Simulation summary

compound, symmetry, method, occupied Se 4p band center relative to the valence band maximum [eV]
MnNpSe5Sr2, Cmc2_1, r2SCAN+rVV10, -2.47